Rb2Zn3SiAs4 (space group C222, #21) | r2SCAN+rVV10 | magnetic moment: 0.00 μB per formula unit